Calculated properties

| crystal | space group | functional | remark | result |
|---|---|---|---|---|
| cubic CaInLiSc | F-43m | MS2 | - | unit cell volume (16 atoms) 393.5 Å³ |
| tetragonal ordered PbSe0.5S0.5 | P4/mmm | DFT-LDA | - | unit cell volume 104.8 Å³; number of atoms in the cell 4 |
| rhombohedral CaLa2O6Si | R-3 | N12 | - | unit cell volume (hexagonal axes, Z = 3) 362.7 Å³ |
| cubic BRu3Ta | Pm-3m | r²SCAN | - | unit cell volume 66.05 Å³; number of atoms in the cell 5 |
| cubic S2Sn | Fm-3m | PW91 | - | unit cell volume 274.3 Å³; number of atoms in the cell 12 |
| Sc2Zr6SO | Fm-3m | MS-PBEl | - | unit cell volume (40 atoms) 844.1 Å³ |
| orthorhombic Ag2Cl3Li | Fmmm | GGA-PBEsol | doubtful: it relaxed to a cell whose proportions differ from the given one's by over 8% | unit cell volume 465.3 Å³; number of atoms in the cell 24 |
| tetragonal O3Sb2 | P4_2/nmc | r²SCAN | - | unit cell volume 334.8 Å³; number of formula units Z 4; volume per atom 16.74 Å³ |
| hexagonal MoRu3 | P-6m2 | r²SCAN | - | unit cell volume (Z = 1) 56.17 Å³ |
| orthorhombic Al2B2Mn5 | Cmce | r²SCAN | - | unit cell volume 410.8 Å³; number of atoms in the cell 36 |
| InAl5P6 | Cm | GGA-PBE | - | unit cell volume 520.4 Å³; number of formula units Z 2; volume per atom 21.68 Å³ |
| tetragonal NbRu2Ta | P4/mmm | r²SCAN | - | unit cell volume 63.44 Å³; number of formula units Z 1 |
| BaSr3Ti4O12 | P4/mmm | r²SCAN | - | unit cell volume (20 atoms) 242.6 Å³; volume per atom 12.13 Å³ |
| K4SnP2 | R-3m | revTPSS | - | unit cell volume (hexagonal axes) 782.3 Å³; number of formula units Z 3 |
| CaMgO6Si2 diopside | - | r²SCAN | - | unit cell volume (Z = 4) 439.4 Å³; volume per atom 10.98 Å³ |
| NaO2Cl | C2/c | r²SCAN | - | unit cell volume 232.3 Å³; number of atoms in the cell 16 |